## Fe2Ir(110) surface in C2/m, monoclinic, 10.5 Å film
HISS results
DOS within ~0.2 eV of EF: 0.271 states/eV per atom
near-EF spin polarization: -1.14 %
maximum atom-resolved spin moment: 3.458 Bohr magnetons

## Cu2SnSe2S in Cmc21, orthorhombic
hybrid DFT (HSE06) results
HSE06 bulk modulus: 60 GPa
G_HSE06: 26 GPa
Young's modulus E from the HSE06 hybrid functional: 69.1 GPa

## SrAu2O4 in I41/a, tetragonal, electron transport
r2SCAN with spin–orbit coupling results
thermopower S with 1e+18 carriers/cm³ at 600 K: -734 μV/K
thermopower S with 1e+19 carriers/cm³ at 600 K: -535 μV/K
thermopower S with 1e+20 carriers/cm³ at 600 K: -337 μV/K
thermopower S with 1e+21 carriers/cm³ at 600 K: -143 μV/K

## C3H12Ga2N2Se7 in P21, monoclinic
r2SCAN+rVV10 results
ΔEf: -0.32 eV atom⁻¹